Computed values

[r2SCAN+rVV10] Sr6P2NCl3 in No. 12: atomic volume = 27.4 Å³ per atom
[r²SCAN] BaAgS2O8 in No. 12: density = 3.84 g/cc, formation energy with respect to competing phases = 25 meV atom⁻¹, cohesive energy per atom = 4.47 eV/atom
[r²SCAN] PtZnF6 in No. 148: incompressibility = 42 GPa
[GGA-PBEsol] AgPdSrBa in No. 38: heat of formation = -0.39 eV/atom
[r2SCAN+rVV10 with HSE06 band edges] 1L h-BN on a Ta2Se electrode: barrier height ΦBn = 2.645 eV, barrier height ΦBp = 2.975 eV
[r2SCAN+rVV10] Bi5TiLa3 in No. 193, dilute solid solution of platinum (remark: it replaces Bi): dissolution energy at saturation = 1.41 eV, solute-induced volume change = -5.4 Å³ per solute atom
[HSE06+BSE] NbNO2F6 in No. 12, on the lattice of VNO2F6: Eb (lowest direct exciton) = 2.982 eV, lowest optically allowed excitonic transition energy = 4.393 eV, 589 nm refractive index with excitonic contributions included = 1.682
[r²SCAN] SnZn2Rh4Ni in No. 123: principal EFG component Vzz at the Sn site = 0.59 ×10²¹ V/m², asymmetry parameter of the electric field gradient at Sn = 0.00
[r2SCAN and r2SCAN+rVV10] BaAu2SnSe4 in I222 (remark: signs depend on the cell's orientation): electronic term of the EO tensor element r41 = 2.05 pm/V, electronic term of the EO tensor element r52 = 1.75 pm/V, electronic term of the EO tensor element r63 = 1.49 pm/V
[r2SCAN+rVV10] SmPmK2S4 in No. 10: electron density-of-states effective mass = 1.2 m0, conduction band effective density of states Nc at 300 K = 3.4e+19 cm⁻³, energy distance from the lowest conduction band to the next = 0.01 eV, hole effective mass mh* = 0.90 m0, effective hole mass for density of states calculations = 1.7 m0, Nv at 300 K = 5.5e+19 cm⁻³
[the study of a defect in HSE06 (with r2SCAN+rVV10's lattice and size correction)] Sr2O2F2 in No. 12, hydrogen interstitial defect: EC − ED (HSE06) = 4.18 eV, defect acceptor ionization energy EA − EV calculated with HSE06 = 1.55 eV, HSE06 energy separation between the deepest defect level and the nearest band edge = 1.55 eV, E_f(H_i⁺, EF = E_VBM) from HSE06 referenced to H2(g) = -0.19 eV
[r2SCAN+rVV10 with HSE06 band edges] zinc-blende cadmium(II) telluride, lithium-for-cadmium substitution: (−1/0) defect level above the top of the valence band = 0.07 eV, (−1/0) defect level below the bottom of the conduction band = 1.50 eV [experiment: CdTe (F-43m): defect level above the valence band = 57.8 meV (for Li, substitutional acceptor, photoluminescence)]